DFT results

crystal; symmetry; case; method; remark; result
Mn5Co24; I-43m; -; DFT-r2SCAN; -; density of electronic states at εF 0.78 per eV per atom
GaMnAg2Se4; I-4; -; DFT-HSE06; -; calculated Eg (one spin channel) 2.65 eV
Al4InP4Sb; R3m; -; DFT-HSE06; -; formation energy -0.52 eV per atom
TiZrLi4O6; C2; -; DFT-r2SCAN; -; "avg. Bader vol. (Li) 3.1 Å3; avg. Bader vol. (Zr) 9.8 Å3; avg. Bader vol. (Ti) 6.7 Å3; avg. Bader vol. (O) 14.4 Å3"
monoclinic AlGaO3; -; -; DFT-r2SCAN; -; "ν of the strongest IR band 601 cm^-1; highest infrared intensity among the vibrational modes 826 km/mol; total IR intensity 3559 km/mol; highest longitudinal-optic (LO) polar mode frequency 851 cm^-1"
NbRb2I4Cl2; C2/m; -; r²SCAN+rVV10; -; calculated band gap 0.71 eV
Ga8AuMg2; P4/mmm; -; DFT-r2SCAN; -; "Au–Ga nearest-neighbor distance 2.66 Å; shortest Ga–Ga distance 2.81 Å; Mg–Ga nearest-neighbor distance 2.88 Å"
HfLi2O3; C2/c; Hf vacancy (V_Hf); r²SCAN with HSE06 band edges; -; "no. of unpaired electrons for defect charge +4 2; no. of unpaired electrons for defect charge +3 1; no. of unpaired electrons for defect charge +2 0.00; no. of unpaired electrons for defect charge +1 1; no. of unpaired electrons for defect charge 0 0.00; no. of unpaired electrons for defect charge -3 1"
ZnBa; R-3m; -; r²SCAN+rVV10; -; "lattice strain on going from bulk to free-standing monolayer 0.0 %; interlayer distance in the bulk crystal 8.30 Å; shortest interlayer contact 4.90 Å"
GaIn2Na3O6; C2/m; -; DFT-r2SCAN; -; atomic volume 11.7 A^3/atom
TlInUCl6; P-31c; -; r²SCAN+U; -; on-site magnetic moment m_U 1.89 μ_B
Rh2TiZr3; P4mm; -; DFT-r2SCAN; -; interstitial electron count per f.u. 0.24
GaAl3Se6; P1; -; Meep, on r²SCAN with the gap of HSE06; -; "193 nm extinction ratio as a wire-grid polarizer 31.2 dB; wire-grid transmission for the passed polarisation at 193 nm 25 %"
Ta3Ba4NaO12; Im-3m; applied [110]–[001] shear of +4.5%; DFT-HSE06; -; "calculated minimum direct band gap 4.490 eV; strain energy per atom 7.401 meV atom⁻¹; shear component of the stress tensor 3.725 GPa"
a-ZrO2 with a largely disordered NiSr overlayer, with 7 interfacial O atoms per nm²; -; -; r²SCAN with HSE06 band edges; "a learned potential made the glass; doubtful"; p-type Schottky barrier 4.375 eV
CrKRbO4; P2_1/m; -; DFT-r2SCAN; -; "mh* along a 3.4 m_0; mh* (∥ b) 4.0 m_0"